* SrScSi4N7 (space group P63mc, No. 186): r²SCAN volume of the conventional unit cell (Z = 2) 289.4 Å³, volume per atom 11.13 Å³
* zirconium(IV) nitride (space group I-43d, No. 220): PET-OMAD-S (machine-learned potential) cell volume V 418.4 Å³, number of formula units Z 4, volume per atom 14.94 Å³
* NiBe2 (space group Fd-3m, No. 227): r²SCAN unit cell volume 199.2 Å³, number of atoms in the cell 24, volume per atom 8.300 Å³
* Cu2V4O9 (space group C2/c, No. 15): r²SCAN+U unit cell volume (Z = 4) 603.6 Å³
* Zr4Ta2SiC4 (space group C2/m): MACE-MPA-0 (machine-learned potential) unit cell volume 318.0 Å³, number of formula units Z 2, volume per atom 14.45 Å³
* Tl2SbCl6 (space group Fm-3m, No. 225): r²SCAN+rVV10 conventional cell volume (36 atoms) 976.0 Å³
* K2TlAs5S9 (space group P1, No. 1): r²SCAN+rVV10 cell volume (17 atoms) 451.4 Å³
* Mg2AgGaSe4 (space group I-42m, No. 121): PET-OMat-S (machine-learned potential) cell volume V (16 atoms) 421.4 Å³
* Sm2RhAg (space group Fm-3m, No. 225): r²SCAN unit-cell volume (Z = 4) 365.9 Å³
* AlPt5P (space group P4/mmm): mBEEF volume of the unit cell (Z = 1) 100.7 Å³
* Ga7P4As3 (space group R3m, No. 160): PBEsol unit cell volume (hexagonal axes, 42 atoms) 889.0 Å³
* NbIr4 (space group I4/m, No. 87): HISS unit cell volume (Z = 2) 144.6 Å³, volume per atom 14.46 Å³
* Pt5Cu3 (space group Cmmm, No. 65): r²SCAN+rVV10 unit cell volume (Z = 2) 221.2 Å³
* FeRhCu4 (space group Amm2): HSE06 unit cell volume 152.1 Å³, number of atoms in the cell 12
* GaAl4N5 (space group Cc, No. 9): r²SCAN unit cell volume 424.0 Å³, number of formula units Z 4
* GdAgSi (space group P-62m, No. 189): PBEsol conventional cell volume (Z = 3) 176.9 Å³
* AlB2-type zirconium diboride: PW91 unit cell volume 30.95 Å³, number of atoms in the cell 3
* NaAgGaBO4 (space group I-4, No. 82): PBEsol cell volume (16 atoms) 174.3 Å³, volume per atom 10.90 Å³
* LiRaH3 (space group Pm-3m, No. 221): r²SCAN conventional cell volume (5 atoms) 69.65 Å³, volume per atom 13.93 Å³
* manganese ferrite (space group R-3, No. 148): r²SCAN+U cell volume V (hexagonal axes) 1787 Å³, number of atoms in the cell 126
* VW3 (space group P4/mmm): PBEsol volume of the conventional unit cell (Z = 1) 59.96 Å³, volume per atom 14.99 Å³
* InAl3PAs3 (space group P3m1): MS-B86bl unit cell volume 192.0 Å³, number of formula units Z 1, volume per atom 24.00 Å³
* RbMgSbCl6 (space group P312, No. 149): PET-OMAD-S (machine-learned potential) cell volume V 280.2 Å³, number of atoms in the cell 9, volume per atom 31.13 Å³
* Pd3FeAg2 (space group P4/mmm, No. 123): HSE12 (remark: doubtful: it relaxed to a cell whose proportions differ from the given one's by over 8%) conventional cell volume 93.94 Å³, number of atoms in the cell 6